magnesium zinc telluride (MgZn2Te3) (space group P3m1); DFT (PBEsol) (remark: doubtful); lattice thermal conductivity along the c axis at 300 K 8.194 W/(m K)
Au2ZnGeTe4 (space group I-4); r2SCAN meta-GGA (remark: doubtful); lattice thermal conductivity along the c axis at 300 K 0.338 W/(m K)